AgBa$_{2}$TeO$_{6}$ [Fm-3m]; DFT-r2SCAN; absorptive part of the interband relative permittivity at 0.5 eV 1.6; absorptive part of the interband relative permittivity at 0.75 eV 3.6; absorptive part of the interband relative permittivity at 1 eV 2.6; absorptive part of the interband relative permittivity at 1.25 eV 1.6; absorptive part of the interband relative permittivity at 1.5 eV 4.3; absorptive part of the interband relative permittivity at 2 eV 1.8
CdNi$_{4}$Zr [F-43m]; DFT-r2SCAN; absorptive part of the interband relative permittivity at 3 eV 16; absorptive part of the interband relative permittivity at 5 eV 8.4
B2 CdLu; DFT-r2SCAN; absorptive part of the interband relative permittivity at 3 eV 10; absorptive part of the interband relative permittivity at 5 eV 4.5
AuAgCu [P2$_{1}$/m]; DFT-r2SCAN; absorptive part of the interband relative permittivity at 3 eV 6.6; absorptive part of the interband relative permittivity at 5 eV 4.4
Pd$_{3}$Mn [I4/mmm]; DFT-r2SCAN; absorptive part of the interband relative permittivity at 3 eV 14; absorptive part of the interband relative permittivity at 5 eV 5.7
Al$_{3}$CoHf$_{3}$Ge$_{2}$ [P-62m]; DFT-r2SCAN; absorptive part of the interband relative permittivity at 3 eV 19; absorptive part of the interband relative permittivity at 5 eV 13
Y2TiIr3 [P63/mmc]; DFT-r2SCAN; absorptive part of the interband relative permittivity at 3 eV 18; absorptive part of the interband relative permittivity at 5 eV 9.0
YSc2Ga4 [I4/mmm]; DFT-r2SCAN; absorptive part of the interband relative permittivity at 0.5 eV 43; absorptive part of the interband relative permittivity at 0.75 eV 18; absorptive part of the interband relative permittivity at 1 eV 16; absorptive part of the interband relative permittivity at 1.25 eV 22; absorptive part of the interband relative permittivity at 1.5 eV 27; absorptive part of the interband relative permittivity at 2 eV 13